We ran r²SCAN on TaGdNaKO$_5$ (P4/nmm) and found that its isochoric heat capacity (50 K) is 41.4 J/(mol K), its isochoric heat capacity (100 K) is 93.6 J/(mol K), its isochoric heat capacity (200 K) is 152.1 J/(mol K), its isochoric heat capacity (298 K) is 180.9 J/(mol K), its isochoric heat capacity (600 K) is 210.6 J/(mol K) and its isochoric heat capacity (1000 K) is 219.6 J/(mol K).

We ran r2SCAN+U on CuCr$_3$P$_4$O$_{16}$ (Pm) and found that its isochoric heat capacity (50 K) is 31 J/(mol K), its isochoric heat capacity (100 K) is 125 J/(mol K), its isochoric heat capacity (200 K) is 283 J/(mol K), its isochoric heat capacity (298 K) is 384 J/(mol K), its isochoric heat capacity (600 K) is 518 J/(mol K) and its isochoric heat capacity (1000 K) is 566 J/(mol K).

When Al2SiO (I-42d) is calculated with r²SCAN, the isochoric heat capacity (50 K) is 12.8 J/(mol K), the isochoric heat capacity (100 K) is 32.8 J/(mol K), the isochoric heat capacity (200 K) is 66.0 J/(mol K), the isochoric heat capacity (298 K) is 81.2 J/(mol K), the isochoric heat capacity (600 K) is 94.4 J/(mol K) and the isochoric heat capacity (1000 K) is 98.0 J/(mol K).

We ran r2SCAN+rVV10 on Bi$_2$Sr$_2$Ba$_2$O (I4/mmm) and found that its isochoric heat capacity (50 K) is 95.2 J/(mol K), its isochoric heat capacity (100 K) is 140.0 J/(mol K), its isochoric heat capacity (200 K) is 163.1 J/(mol K), its isochoric heat capacity (298 K) is 168.7 J/(mol K), its isochoric heat capacity (600 K) is 172.9 J/(mol K) and its isochoric heat capacity (1000 K) is 174.3 J/(mol K).

When Ga$_4$MnZnS$_8$ (P$\bar{4}$) is calculated with r²SCAN, the isochoric heat capacity (50 K) is 77 J/(mol K), the isochoric heat capacity (100 K) is 171 J/(mol K), the isochoric heat capacity (200 K) is 274 J/(mol K), the isochoric heat capacity (298 K) is 311 J/(mol K), the isochoric heat capacity (600 K) is 339 J/(mol K) and the isochoric heat capacity (1000 K) is 346 J/(mol K).

We ran r2SCAN+U on Ca4MnF10 (R-3m) and found that its isochoric heat capacity (50 K) is 42 J/(mol K), its isochoric heat capacity (100 K) is 150 J/(mol K), its isochoric heat capacity (200 K) is 280 J/(mol K), its isochoric heat capacity (298 K) is 327 J/(mol K), its isochoric heat capacity (600 K) is 362 J/(mol K) and its isochoric heat capacity (1000 K) is 369 J/(mol K).

When CsPaOS₂ (P2₁/m, monoclinic) is calculated with r2SCAN+rVV10, the isochoric heat capacity (50 K) is 45.5 J/(mol K), the isochoric heat capacity (100 K) is 78.5 J/(mol K), the isochoric heat capacity (200 K) is 104.0 J/(mol K), the isochoric heat capacity (298 K) is 113.0 J/(mol K), the isochoric heat capacity (600 K) is 121.0 J/(mol K) and the isochoric heat capacity (1000 K) is 123.5 J/(mol K).

When MnP2O7 (P-1) is calculated with r2SCAN+U, the isochoric heat capacity (50 K) is 15 J/(mol K), the isochoric heat capacity (100 K) is 49 J/(mol K), the isochoric heat capacity (200 K) is 111 J/(mol K), the isochoric heat capacity (298 K) is 152 J/(mol K), the isochoric heat capacity (600 K) is 211 J/(mol K) and the isochoric heat capacity (1000 K) is 234 J/(mol K).